K<sub>3</sub>Au<sub>4</sub>Zn<sub>5</sub> (space group Cm) by r2SCAN+rVV10 -> net magnetic moment 0.0 μB/atom
ZrOF<sub>2</sub> (space group P4/mmm) by GGA-PBE -> density 3.40 g/cm³, energy above competing phases 76 meV/atom, cohesive energy 6.43 eV/atom
LaAcCl6 (space group P-1) by HSE -> theoretical least direct gap 5.97 eV
Sr<sub>2</sub>NiSbO<sub>6</sub> (space group R-3) by r²SCAN -> largest atomic moment 1.01 μB, magnetisation 0.10 T, size of the spin polarisation at Fermi level 100 %, lead of parallel spins over the best other order 20 meV per magnetic atom
K<sub>3</sub>SbSe<sub>3</sub> (space group R3c) by HSE -> theoretical band gap 3.0 eV
ordered Si<sub>0.5</sub>Ge<sub>0.5</sub> (space group P3m1), B replacing Si (BSi) (site 2 of 6), site fraction 1/18 by GGA-PBEsol -> lattice constant a 3.891 Å, lattice constant c 19.12 Å, mean distance from the doped site to its 4 nearest neighbours 2.104 Å, change in volume per atom -2.519 %
LiBeB<sub>4</sub>N<sub>5</sub> (space group C2/c) by the Bethe-Salpeter equation (on r2SCAN's bands) -> binding energy of the lowest singlet exciton by the Bethe-Salpeter equation 0.855 eV, height of the first bright exciton above the lowest singlet 0.000 meV, separation of the lowest singlet from the first that isn't dark 0.000 meV, total oscillator strength of the first bright exciton 4.04 per nm³, best-polarised oscillator strength of the first bright exciton 12.1 per nm³, height of the lowest singlet exciton above the lowest triplet 137.3 meV
TlGa<sub>2</sub>AsSe<sub>6</sub> (space group P1) by r2SCAN+rVV10 -> volume 27 Å³/atom
K2NiF4-type Rb<sub>2</sub>ZnF<sub>4</sub> by r²SCAN -> net magnetic moment 0.0 μB/atom
Na<sub>2</sub>SiAs<sub>2</sub> (space group Ibam) by GGA-PBE -> density 3.02 g/cm³, cohesive energy 2.90 eV/atom
InI (space group Cmcm) by GGA-PBEsol -> bulk modulus 21 GPa
NaAgPb<sub>2</sub>F<sub>6</sub> (space group R3) by r2SCAN+rVV10 -> shear modulus 11 GPa, Young's modulus 31 GPa
AgBiCdSe₃ (space group Imm2, orthorhombic) by r2SCAN+rVV10 -> lowest optical vibration at Γ 20 cm⁻¹, top vibration frequency 167 cm⁻¹
LaPtGe (space group I4<sub>1</sub>md) by r²SCAN -> density 9.76 g/cm³, energy above competing phases -69 meV/atom, cohesive energy 5.70 eV/atom, states at Fermi level 0.57 per eV per atom
K2AuOH (space group P21/m) by r²SCAN -> net magnetic moment 0.0 μB/atom
RuIrCuPt (space group P4mm) by PET-OMat-S (machine-learned potential) -> elastic constant C44 122.3 GPa, Poisson's ratio (Hill average) 0.284, longitudinal speed of sound in a polycrystal 4.871 km/s, transverse speed of sound in a polycrystal 2.677 km/s, elastic Debye temperature 368.4 K